| crystal | space group | system | theory | remark | result | measured |
|---|---|---|---|---|---|---|
| KO3Cl phase II | R3m | - | r2SCAN | doubtful | lattice constant c 8.345 angstrom | - |
| tetragonal PbTiO3 | P4mm | +1% biaxial strain in the (001) plane | PBEsol | doubtful | lattice constant c 4.138 angstrom; lattice strain perpendicular to the (001) planes -2.801 % | unstrained PbTiO3 (tetragonal, P4mm): a = 3.905, c = 4.152 Å (298 K) |